DFT results

AlB2AsPSb in Cm, No. 8 was studied in PET-OMAD-S (machine-learned potential), where its volume of the unit cell (24 atoms) equals 414.4 Å³ and its volume per atom equals 17.27 Å³.
Within HSE, CuGeAsS in R3m, No. 160 is found to have a unit cell volume (hexagonal axes, 12 atoms) of 244.0 Å³.
Within HSE, MgPd5 intermetallic in P-62m, No. 189 is found to have a volume of the conventional unit cell of 91.17 Å³ and a number of formula units Z of 1.
CuVO2 in C2/m was studied in r2SCAN+U, where its unit cell volume (Z = 2) equals 90.80 Å³.
B6N3AsP2 in P31m, No. 157 was studied in LDA, where its unit cell volume (12 atoms) equals 106.0 Å³ and its volume per atom equals 8.835 Å³.
Zn2SnSeSCl4 in Pcca, No. 54 was studied in r2SCAN+rVV10, where its unit-cell volume equals 907.2 Å³ and its number of atoms in the cell equals 36.
Within GGA-PBE, ThPt intermetallic in Pnma, No. 62 is found to have a cell volume V of 197.6 Å³ and a number of formula units Z of 4.
Cr2VO5 (chromium vanadium oxide) in Cc, No. 9 was studied in r²SCAN, where its conventional cell volume equals 318.4 Å³, its number of formula units Z equals 4 and its volume per atom equals 9.950 Å³.
Mg2Ir3Zn in P63/mmc was studied in r²SCAN, where its cell volume equals 191.9 Å³ and its number of formula units Z equals 2.
Within AM05, NbAl4 intermetallic in R-3m, No. 166 is found to have a cell volume V (hexagonal axes) of 249.8 Å³ and a number of atoms in the cell of 15.
Within r2SCAN+D3(BJ), Ta3NbS8 (tantalum niobium sulfide) in R3m, No. 160 is found to have a unit cell volume (hexagonal axes) of 700.3 Å³, a number of formula units Z of 3 and a volume per atom of 19.45 Å³.
Within r²SCAN, RbDyZnTe3 (rubidium dysprosium zinc telluride) in Cmcm, No. 63 is found to have a cell volume of 838.3 Å³ and a number of formula units Z of 4.
Within PET-OMat-S (machine-learned potential), TaTiC2 (tantalum titanium carbide) in R-3m, No. 166 is found to have a cell volume (hexagonal axes, 12 atoms) of 128.9 Å³ and a volume per atom of 10.74 Å³.
Li2SrHfO4 in I-42m was studied in r²SCAN, where its cell volume V equals 202.2 Å³ and its number of atoms in the cell equals 16.
Within MS2, TiMo2Si2C5 in R3m, No. 160 is found to have a unit-cell volume (hexagonal axes, Z = 3) of 353.2 Å³.
Within r2SCAN+rVV10, NaTlS3 (sodium thallium sulfide) in Cm, No. 8 is found to have a unit-cell volume of 252.4 Å³ and a number of atoms in the cell of 10.
Within r2SCAN+rVV10, CsPaF6 (cesium protactinium fluoride) in P-31c, No. 163 is found to have a cell volume V of 345.1 Å³ and a number of formula units Z of 2.
Within r²SCAN, K2Ti5Te8 (potassium titanium telluride) in P2/m, No. 10 is found to have a volume of the unit cell of 427.7 Å³ and a number of formula units Z of 1.
ScCuAl2 in P4/mmm was studied in revTPSS, where its volume of the unit cell equals 63.71 Å³, its number of atoms in the cell equals 4 and its volume per atom equals 15.93 Å³.
hcp Y in P63/mmc, No. 194 was studied in TPSS, where its cell volume (2 atoms) equals 64.74 Å³.
Within r2SCAN+rVV10, K2InP2S7 in C2/m, No. 12 is found to have a unit cell volume of 1216 Å³ and a number of formula units Z of 4.
Gd2CBr2 in R-3m, No. 166 was studied in r2SCAN+rVV10, where its cell volume V (hexagonal axes, Z = 3) equals 364.8 Å³ and its volume per atom equals 24.32 Å³.
Ca6SnSiNF in F-43m, No. 216 was studied in r2SCAN+SOC, where its unit cell volume equals 900.0 Å³ and its number of atoms in the cell equals 40.
LaFePtGa2 in I-4m2 was studied in GGA-PBE, where its volume of the unit cell (Z = 2) equals 192.5 Å³ and its volume per atom equals 19.25 Å³.